{"compound": "GeSnO4", "space_group": "P2/c", "method": "LDA", "unit cell volume (12 atoms) [Å³]": 123.3}